First-principles data

1. tetragonal MoIn in P4/nmm: r2SCAN meta-GGA unit-cell volume 75.32 Å³, number of atoms in the cell 4
2. orthorhombic PdPtNi2 in Pmmm: EAM (force field) unit-cell volume 51.09 Å³, number of atoms in the cell 4, volume per atom 12.77 Å³
3. Ca2PdH4 in I4/mmm: DFT (PBEsol) unit-cell volume 168.3 Å³, number of atoms in the cell 14
4. BaBeGe in P63/mmc: r2SCAN meta-GGA unit-cell volume 149.6 Å³, number of formula units Z 2, volume per atom 24.94 Å³
5. cubic AgCuMo6 in Pm-3: DFT (PBEsol) unit-cell volume (Z = 1) 119.5 Å³
6. AuTh2N2 in I4/mmm: DFT (PBEsol) unit-cell volume (Z = 2) 200.4 Å³
7. tetragonal Hg3Zr2 in I4/mmm: DFT (PBEsol) unit-cell volume 205.6 Å³, number of atoms in the cell 10
8. hexagonal Co4LaB in P6/mmm: r2SCAN meta-GGA unit-cell volume 156.0 Å³, number of formula units Z 2
9. orthorhombic Sb2SSe2 in Pnnm: MACE-MPA-0 (machine-learned potential) unit-cell volume (10 atoms) 297.8 Å³, volume per atom 29.78 Å³
10. hexagonal V2CaBa3O9 in P63/mmc: PBE+U unit-cell volume (30 atoms) 438.6 Å³
11. Hf4SnSe6Te4 in P3m1: rev-vdW-DF2 unit-cell volume (Z = 1) 410.1 Å³, volume per atom 27.34 Å³
12. orthorhombic Sc4P3S in Cmmm: DFT-LDA unit-cell volume (Z = 2) 277.6 Å³
13. NaSr2Cd in Fm-3m: r2SCAN meta-GGA unit-cell volume (16 atoms) 600.0 Å³
14. monoclinic NiPd2PtSi4 in Pm: DFT (PBEsol) unit-cell volume (8 atoms) 111.9 Å³
15. cubic Cd5Mg3C4 in P-43m: DFT (PBEsol) unit-cell volume (12 atoms) 178.8 Å³
16. BiAl3Te6 in P-1: r2SCAN+rVV10 unit-cell volume (20 atoms) 700.2 Å³
17. monoclinic Si3CSn2 in Cm: DFT (PBEsol) unit-cell volume 231.0 Å³, number of formula units Z 2
18. cubic NbLiF6 in Fm-3m: LAK unit-cell volume 464.6 Å³, number of atoms in the cell 32, volume per atom 14.52 Å³
19. Ba3CaW2O6F8 in P1: r2SCAN meta-GGA unit-cell volume 299.7 Å³, number of formula units Z 1, volume per atom 14.99 Å³
20. triclinic Au2GeF8 in P-1: r2SCAN+rVV10 unit-cell volume (Z = 1) 147.8 Å³, volume per atom 13.44 Å³
21. triclinic AlB8 in P-1: r2SCAN meta-GGA unit-cell volume 501.5 Å³, number of formula units Z 7
22. monoclinic AuAgNa2S2 in C2/c: DFT (PBEsol) unit-cell volume (24 atoms) 539.3 Å³, volume per atom 22.47 Å³
23. monoclinic BiGe2Te4 in C2/m: r2SCAN+rVV10 unit-cell volume (Z = 2) 433.4 Å³
24. LiCu7Ge8O8N8 in Cm: r2SCANh unit-cell volume (64 atoms) 823.0 Å³